Calculated properties

monoclinic MoLaO4 (C2/c, no. 15) was studied in PBEsol+U (remark: without LO-TO splitting), where its highest zone-center phonon equals 770 cm⁻¹.

A missing Te atom (v_Te) in tetragonal ZnCdTe2 (P-4m2, no. 115) was studied in DD-RSH-CAM, where its transition level above valence band (+2/0) equals 0.83 eV, its transition level below conduction band (+2/0) equals 1.42 eV, its transition level above valence band (0/-2) equals 1.92 eV and its transition level below conduction band (0/-2) equals 0.33 eV.

Within r2SCAN+rVV10, orthorhombic SnCa2Se3 (Immm, no. 71) is found to have a distance to the next valence band of 1.67 eV.

C12H20CoN6O8S2 (C2/m) was studied in r2SCAN+rVV10, where its Curie Weiss temperature equals -0.62 K.